Calculated properties

PBE+D3(BJ) predicts that Li$_{3}$PSe$_{3}$S (space group Cm) has a unit cell volume of 335.9 Å³ and a number of formula units Z of 2.
DFT (PBEsol) predicts that cubic TiSrO$_{3}$ has a unit cell volume of 59.00 Å³ and a number of formula units Z of 1.
DFT (PBEsol) predicts that Ga$_{3}$PtFe$_{2}$ (space group P4/mmm) has a unit cell volume (Z = 1) of 76.00 Å³.
DFT (r2SCAN) gives AlSbO$_{4}$ (space group Cmcm) a unit cell volume of 276.4 Å³ and a number of formula units Z of 4.
OFR2 gives Ir$_{2}$FeCr (space group P2/m) (remark: doubtful) a unit cell volume of 101.2 Å³, a number of formula units Z of 2 and a volume per atom of 12.65 Å³.
r2SCAN+rVV10 gives BiSn$_{2}$Rb$_{2}$As (space group P3m1) a unit cell volume (6 atoms) of 219.0 Å³ and a volume per atom of 36.50 Å³.
BEEF-vdW predicts that ZnLuLaCa (space group I4/mmm) has a unit cell volume of 502.4 Å³ and a number of formula units Z of 4.
DFT (PBE) gives TiCoSi (space group Pnma) a unit cell volume (Z = 4) of 156.4 Å³.
DFT (PBEsol) gives SnZnBeSiAs$_{4}$ (space group I-4) a unit cell volume (16 atoms) of 347.3 Å³.
DFT-LDA gives Na2Li2SrP2 (space group R-3m) a unit cell volume (hexagonal axes) of 413.5 Å³ and a number of atoms in the cell of 21.
HSE12+SOC predicts that purple plague (Al$_{2}$Au) (space group Fm-3m) has a unit cell volume of 215.5 Å³ and a number of atoms in the cell of 12.
r2SCAN+rVV10 gives NaCrP2Se6 (space group C2) a unit cell volume (Z = 2) of 478.8 Å³.
DFT (r2SCAN) gives Ru7Rh (space group Amm2) a unit cell volume (Z = 2) of 217.1 Å³ and a volume per atom of 13.57 Å³.
MACE-MPA-0 (machine-learned potential) gives Ni$_{7}$Pt$_{2}$Fe$_{2}$ (space group C2/m) a unit cell volume (22 atoms) of 266.5 Å³.
PBE+D3(BJ) predicts that Bi$_{2}$Te$_{2}$Se (space group R3m) has a unit cell volume (hexagonal axes) of 474.7 Å³, a number of formula units Z of 3 and a volume per atom of 31.65 Å³.
DFT (r2SCAN) predicts that ordered Hf$_{0.5}$Zr$_{0.5}$Zn (space group Fm-3m) has a unit cell volume of 287.7 Å³ and a number of atoms in the cell of 16.
MACE-MPA-0 (machine-learned potential) predicts that Mg6PbO8 (space group Fm-3m) has a unit cell volume (Z = 4) of 663.2 Å³.
rigid-ion Morse (force field) predicts that Zr$_{2}$GeSiO$_{8}$ (space group Cmmm) has a unit cell volume of 258.8 Å³ and a number of formula units Z of 2.
DFT (PBE) gives AlYGe (space group Cmcm) a unit cell volume (Z = 4) of 246.2 Å³ and a volume per atom of 20.51 Å³.
DFT (PBEsol) gives Mg$_{3}$BaSe$_{4}$ (space group Pm-3m) a unit cell volume (8 atoms) of 202.0 Å³.
PET-OMat-S+D3(BJ) (machine-learned potential) gives Bi$_{2}$Ca$_{2}$Te$_{3}$SeBr$_{2}$ (space group Cm) a unit cell volume of 670.6 Å³ and a number of atoms in the cell of 20.
EAM (force field) gives Cu$_{2}$Mo (space group P4/mmm) (remark: doubtful: it relaxed to a cell whose proportions differ from the given one's by over 8%) a unit cell volume of 53.81 Å³ and a number of formula units Z of 1.
DFT (PBEsol) predicts that Nb$_{2}$CS MAX phase has a unit cell volume of 107.0 Å³ and a number of atoms in the cell of 8.
SCAN+rVV10 gives CoPt$_{2}$Nb (space group P4/mmm) a unit cell volume of 55.81 Å³ and a number of atoms in the cell of 4.
DFT (PBEsol) predicts that ScRuNiAl (space group F-43m) has a unit cell volume of 222.6 Å³ and a number of formula units Z of 4.
DFT (r2SCAN) predicts that AuPtBa$_{6}$ (space group P-31c) has a unit cell volume of 831.2 Å³ and a number of formula units Z of 2.
DFT (r2SCAN) predicts that CuCaN (space group P4$_{2}$/mmc) has a unit cell volume (Z = 2) of 90.84 Å³ and a volume per atom of 15.14 Å³.
DFT (PBE) gives Ta$_{2}$AgSb$_{3}$ (space group P-4m2) a unit cell volume of 127.1 Å³ and a number of atoms in the cell of 6.
DFT (r2SCAN) predicts that SrPbLa2Ni2Ru2O12 (space group R3) has a unit cell volume (hexagonal axes) of 727.2 Å³ and a number of formula units Z of 3.
DFT (r2SCAN) gives KScHf2O6 (space group Amm2) a unit cell volume of 272.5 Å³ and a number of atoms in the cell of 20.
GFN1-xTB (tight binding) predicts that AlGa$_{4}$P$_{4}$As (space group Imm2) has a unit cell volume of 449.7 Å³ and a number of formula units Z of 2.
DFT-LDA gives PbSiGe$_{2}$ (space group P-4m2) a unit cell volume of 100.6 Å³ and a number of atoms in the cell of 4.